Formula  Space group  Method  Remark  Total spin moment [μB/formula unit]
Se<sub>6</sub>TlU<sub>2</sub>  Immm  HISS  other calculations of this phase find no net moment  4.00